Computed values

Formula  Space group  Method  Result
Fe2OCl4  C2/m  r²SCAN+rVV10  unit cell volume (Z = 2) 287.1 Å³
Cu2InAlSeS3  P1  r2SCAN meta-GGA  unit cell volume 163.8 Å³; number of atoms in the cell 8